compound & space group & theory & result \\
\hline
CeRhSb & Pnma & r2SCAN & electron occupation of the 5s subshell per antimony atom 1.4; mean energy of the filled antimony 5s states measured from the Fermi level -9.76 eV; electron occupation of the 5p subshell per antimony atom 3.4; mean energy of the filled antimony 5p states measured from the Fermi level -3.17 eV \\
Ge3In6Pt5Y7 & P-6 & r2SCAN & electron occupation of the 5p subshell per indium atom 2.2; mean energy of the filled indium 5p states measured from the Fermi level -2.82 eV; electron occupation of the 4s subshell per germanium atom 1.3; mean energy of the filled germanium 4s states measured from the Fermi level -8.98 eV; electron occupation of the 4p subshell per germanium atom 3.1; mean energy of the filled germanium 4p states measured from the Fermi level -2.83 eV \\
AgGa6Sn & P-1 & r2SCAN & electron occupation of the 4d subshell per silver atom 9.7; mean energy of the filled silver 4d states measured from the Fermi level -5.31 eV; electron occupation of the 4s subshell per gallium atom 1.2; mean energy of the filled gallium 4s states measured from the Fermi level -5.69 eV; electron occupation of the 4p subshell per gallium atom 1.9; mean energy of the filled gallium 4p states measured from the Fermi level -3.94 eV \\
GeSi2Ti6 & P-62m & r2SCAN & electron occupation of the 3p subshell per silicon atom 3.2; mean energy of the filled silicon 3p states measured from the Fermi level -2.86 eV \\
ZnGa2Al9 & P4/mmm & r2SCAN & electron occupation of the 3d subshell per zinc atom 9.9; mean energy of the filled zinc 3d states measured from the Fermi level -7.98 eV; electron occupation of the 4s subshell per gallium atom 1.1; mean energy of the filled gallium 4s states measured from the Fermi level -5.96 eV; electron occupation of the 4p subshell per gallium atom 2.2; mean energy of the filled gallium 4p states measured from the Fermi level -4.42 eV \\
ordered Sc2CuGa0.5Al0.5 & R-3m & r2SCAN & electron occupation of the 4p subshell per gallium atom 2.9; mean energy of the filled gallium 4p states measured from the Fermi level -2.06 eV; electron occupation of the 3p subshell per aluminum atom 2.9; mean energy of the filled aluminum 3p states measured from the Fermi level -2.21 eV \\
CLaMn & P4/nmm & r²SCAN+rVV10 & electron occupation of the 2p subshell per carbon atom 3.3; mean energy of the filled carbon 2p states measured from the Fermi level -3.91 eV \\
Y3Pd2Au3 & P-62m & r2SCAN & electron occupation of the 4d subshell per yttrium atom 2.0; mean energy of the filled yttrium 4d states measured from the Fermi level -2.89 eV; electron occupation of the 4d subshell per palladium atom 9.3; mean energy of the filled palladium 4d states measured from the Fermi level -3.52 eV; electron occupation of the 5d subshell per gold atom 9.6; mean energy of the filled gold 5d states measured from the Fermi level -4.89 eV \\
Cs3Sb2Sc & Ibam & r²SCAN+rVV10 & electron occupation of the 5p subshell per antimony atom 4.5; centroid of the occupied Sb 5p PDOS (E_VBM = 0) -1.08 eV \\
AlAsTe & P213 & r2SCAN & electron occupation of the 3p subshell per aluminum atom 1.9; electron occupation of the 4s subshell per arsenic atom 1.6; centroid of the occupied As 4s PDOS (E_VBM = 0) -10.91 eV; electron occupation of the 4p subshell per arsenic atom 3.6; centroid of the occupied As 4p PDOS (E_VBM = 0) -3.21 eV; electron occupation of the 5s subshell per tellurium atom 1.7 \\
Sr2Mn2O4Te & Pnma & r2SCAN & electron occupation of the 5p subshell per tellurium atom 5.2; centroid of the occupied Te 5p PDOS (E_VBM = 0) -2.01 eV \\
Cl8Ge2KSc & P-1 & r²SCAN+rVV10 & electron occupation of the 3p subshell per potassium atom 6.0; centroid of the occupied K 3p PDOS (E_VBM = 0) -11.81 eV; electron occupation of the 3d subshell per scandium atom 1.5; electron occupation of the 4s subshell per germanium atom 1.9; centroid of the occupied Ge 4s PDOS (E_VBM = 0) -5.10 eV; electron occupation of the 4p subshell per germanium atom 1.6 \\
Ca3La2Te6Y & C2/m & r²SCAN+rVV10 & electron occupation of the 5p subshell per tellurium atom 4.9; mean energy of the filled tellurium 5p states measured from the Fermi level -3.98 eV \\
CsLaO6Se2 & C2/c & r2SCAN & electron occupation of the 4p subshell per selenium atom 2.1; centroid of the occupied Se 4p PDOS (E_VBM = 0) -4.57 eV; electron occupation of the 2p subshell per oxygen atom 4.8; centroid of the occupied O 2p PDOS (E_VBM = 0) -2.28 eV \\
AlRhTi & P-62m & r2SCAN & electron occupation of the 3d subshell per titanium atom 2.8; mean energy of the filled titanium 3d states measured from the Fermi level -2.05 eV; electron occupation of the 4d subshell per rhodium atom 8.3; mean energy of the filled rhodium 4d states measured from the Fermi level -3.27 eV; electron occupation of the 3p subshell per aluminum atom 2.4; mean energy of the filled aluminum 3p states measured from the Fermi level -3.19 eV \\
CsCr5Se8 & C2/m & r2SCAN & electron occupation of the 5p subshell per cesium atom 6.0; centroid of the occupied Cs 5p PDOS (E_VBM = 0) -8.81 eV; electron occupation of the 3d subshell per chromium atom 4.7; centroid of the occupied Cr 3d PDOS (E_VBM = 0) -2.30 eV; electron occupation of the 4p subshell per selenium atom 4.7; centroid of the occupied Se 4p PDOS (E_VBM = 0) -2.95 eV \\
NaAgMnBr6 & P312 & r²SCAN+U+rVV10 & electron occupation of the 4d subshell per silver atom 9.5; centroid of the occupied Ag 4d PDOS (E_VBM = 0) -3.91 eV; electron occupation of the 3d subshell per manganese atom 5.2; centroid of the occupied Mn 3d PDOS (E_VBM = 0) -3.25 eV; electron occupation of the 4p subshell per bromine atom 5.5; centroid of the occupied Br 4p PDOS (E_VBM = 0) -1.88 eV \\
Ag4Mg4Sr3 & Immm & r2SCAN & electron occupation of the 4d subshell per silver atom 9.9; mean energy of the filled silver 4d states measured from the Fermi level -5.17 eV \\
CsCrO3F & Cc & r2SCAN & electron occupation of the 2p subshell per fluorine atom 5.5; centroid of the occupied F 2p PDOS (E_VBM = 0) -3.60 eV \\
Bi3Sc10Sn3 & P-62m & r2SCAN & electron occupation of the 6s subshell per bismuth atom 1.6; mean energy of the filled bismuth 6s states measured from the Fermi level -11.85 eV; electron occupation of the 6p subshell per bismuth atom 3.9; mean energy of the filled bismuth 6p states measured from the Fermi level -3.40 eV \\
FeNiPt & Cm & r2SCAN & electron occupation of the 3d subshell per iron atom 6.5; mean energy of the filled iron 3d states measured from the Fermi level -3.48 eV; electron occupation of the 3d subshell per nickel atom 8.8; mean energy of the filled nickel 3d states measured from the Fermi level -2.10 eV; electron occupation of the 5d subshell per platinum atom 9.1; mean energy of the filled platinum 5d states measured from the Fermi level -3.94 eV \\
BiSc6Se3S2 & C2/m & r2SCAN & electron occupation of the 6s subshell per bismuth atom 1.6; mean energy of the filled bismuth 6s states measured from the Fermi level -11.80 eV; electron occupation of the 6p subshell per bismuth atom 4.0; mean energy of the filled bismuth 6p states measured from the Fermi level -3.04 eV; electron occupation of the 3d subshell per scandium atom 1.9; mean energy of the filled scandium 3d states measured from the Fermi level -3.16 eV \\
CaF6HgMg & P42nm & r2SCAN & electron occupation of the 5d subshell per mercury atom 9.9; centroid of the occupied Hg 5d PDOS (E_VBM = 0) -3.50 eV; electron occupation of the 2p subshell per fluorine atom 5.8; centroid of the occupied F 2p PDOS (E_VBM = 0) -2.13 eV \\
BrCaCl3Rb2 & Immm & r²SCAN+rVV10 & electron occupation of the 4p subshell per rubidium atom 6.0; centroid of the occupied Rb 4p PDOS (E_VBM = 0) -8.82 eV; electron occupation of the 4p subshell per bromine atom 5.8; centroid of the occupied Br 4p PDOS (E_VBM = 0) -1.12 eV; electron occupation of the 3p subshell per chlorine atom 5.8; centroid of the occupied Cl 3p PDOS (E_VBM = 0) -0.82 eV \\
As4Ca3 & Fdd2 & r²SCAN+rVV10 & electron occupation of the 4s subshell per arsenic atom 1.8; centroid of the occupied As 4s PDOS (E_VBM = 0) -10.31 eV; electron occupation of the 4p subshell per arsenic atom 4.1; centroid of the occupied As 4p PDOS (E_VBM = 0) -2.32 eV \\
NiTi2Zn & Pmma & r2SCAN & electron occupation of the 3d subshell per titanium atom 3.1; mean energy of the filled titanium 3d states measured from the Fermi level -1.77 eV; electron occupation of the 3d subshell per nickel atom 8.8; mean energy of the filled nickel 3d states measured from the Fermi level -2.50 eV; electron occupation of the 3d subshell per zinc atom 9.9; mean energy of the filled zinc 3d states measured from the Fermi level -7.39 eV \\
As4Ba3Pd2 & C2/m & r²SCAN+rVV10 & electron occupation of the 4p subshell per arsenic atom 4.0; mean energy of the filled arsenic 4p states measured from the Fermi level -2.78 eV \\
Co2Sc6Te & Immm & r2SCAN & electron occupation of the 3d subshell per scandium atom 1.9; mean energy of the filled scandium 3d states measured from the Fermi level -1.55 eV; electron occupation of the 3d subshell per cobalt atom 8.0; mean energy of the filled cobalt 3d states measured from the Fermi level -1.99 eV; electron occupation of the 5s subshell per tellurium atom 1.7; mean energy of the filled tellurium 5s states measured from the Fermi level -13.16 eV \\
AsAu2BaSe4 & I222 & r²SCAN+rVV10 & electron occupation of the 4p subshell per arsenic atom 2.8; electron occupation of the 4p subshell per selenium atom 4.6; mean energy of the filled selenium 4p states measured from the Fermi level -3.38 eV \\
LiGeVO5 & P21/m & r2SCAN & electron occupation of the 2p subshell per oxygen atom 4.9; centroid of the occupied O 2p PDOS (E_VBM = 0) -2.56 eV \\
Ni2PuSi2 & I4/mmm & r2SCAN & electron occupation of the 6d subshell per plutonium atom 2.8; mean energy of the filled plutonium 6d states measured from the Fermi level -3.53 eV; electron occupation of the 5f subshell per plutonium atom 5.3; mean energy of the filled plutonium 5f states measured from the Fermi level -1.04 eV; electron occupation of the 3d subshell per nickel atom 8.8; mean energy of the filled nickel 3d states measured from the Fermi level -2.37 eV \\
Ba3Fe2O9Tc & P-3m1 & r²SCAN+U & electron occupation of the 5p subshell per barium atom 5.9; mean energy of the filled barium 5p states measured from the Fermi level -11.50 eV; electron occupation of the 3d subshell per iron atom 5.7; mean energy of the filled iron 3d states measured from the Fermi level -6.35 eV; electron occupation of the 4d subshell per technetium atom 4.4; mean energy of the filled technetium 4d states measured from the Fermi level -5.43 eV \\